Computed values

## trigonal Zn2SrN2 (P-3m1), electrons
r2SCAN+SOC results
Seebeck coefficient at 600 K (doping 1e+18 per cm³): -332 μV/K
Seebeck coefficient at 600 K (doping 1e+19 per cm³): -155 μV/K
Seebeck coefficient at 600 K (doping 1e+20 per cm³): -51 μV/K

## (111) cubic Pd4LaSr surface (F-43m), Pd termination above La
r2SCAN meta-GGA results
work function: 3.42 eV

## tetragonal Ni2TaMg (P4/mmm)
SevenNet-l3i5 (machine-learned potential) results
bulk modulus: 102 GPa

## triclinic Sn2Ge2O7 (P-1)
r2SCAN meta-GGA results
hole mass (at 4° from [1−10]): 5.4 m_e
hole mass (at 24° from [110]): 26 m_e
hole mass (at 14° from c): 38 m_e

## ZnGa4Al7 (P-3m1)
r2SCAN meta-GGA results
electrons per atom (filled shells, Al 3p): 2.1
band centre from the Fermi level (filled shells, Al 3p): -4.67 eV

## cubic Pt(110)/cubic AlP(110) contact
r2SCAN+rVV10 with HSE06 band edges results
remark: this method failed a lab check: a barrier's change between two metals on one substrate
electron barrier: 0.84 eV
hole barrier: 1.43 eV

## tetragonal SnRh9Hf2 (P4/mmm)
r2SCAN meta-GGA results
electrons per atom (filled shells, Hf 5d): 2.8
band centre from the Fermi level (filled shells, Hf 5d): -2.90 eV
electrons per atom (filled shells, Rh 4d): 8.3
band centre from the Fermi level (filled shells, Rh 4d): -2.58 eV
electrons per atom (filled shells, Sn 5s): 1.4
band centre from the Fermi level (filled shells, Sn 5s): -7.96 eV

## hexagonal Al3Ir2NiY3 (P-62m)
r2SCAN meta-GGA results
net moment: 0.00 μB per atom

## monoclinic BiTm2K3Te6 (C2/m)
r2SCAN+rVV10 results
remark: 4f levels left out
energy above hull: 3 meV/atom
density: 5.68 g/cm³
formation energy with spin-orbit coupling: -1.296 eV/atom

## monoclinic ZrCrLi2S4 (P2/m)
r2SCAN+SOC results
orbital moments (spins along b, Cr): -0.022 μB
orbital moments (spins along b, Zr): -0.001 μB

## orthorhombic Sr3GeS4 (Pmn2_1), electrons
HSE06+SOC results
highest power factor over relaxation time (with a coefficient of at least 100 microvolt per K, 600 K): 21 ×10¹⁰ W/(m K² s)

## Mn3Cu3Se8 (R-3m), spins 120° order
DFT (PBEsol) results
calculated band gap: 0.00 eV

## RbKSnSe3 (P-1)
r2SCAN+rVV10 shifted to the HSE06 gap results
refractive index at long wavelengths: 2.15
electronic permittivity: 4.60
refractive index at 589 nm: 2.30
birefringence at long wavelengths: 0.111
birefringence at 589 nm: 0.122
onset of direct absorption at 1 per μm: 2.69 eV

## monoclinic NpSbBr6 (C2)
r2SCAN+rVV10 results
field gradient Vzz (Sb): -0.83 ×10²¹ V/m²
field gradient's asymmetry (Sb): 0.39
quadrupole coupling size (Sb): 10.9 MHz
highest NQR line (Sb): 3.17 MHz

## SrAuGe3 (I4mm)
PET-OMAD-S (machine-learned potential) results
bulk modulus: 70 GPa

## orthorhombic Ga6PtRu5 (Immm)
r2SCAN meta-GGA results
interband ε2 (3 eV): 12
interband ε2 (5 eV): 6.4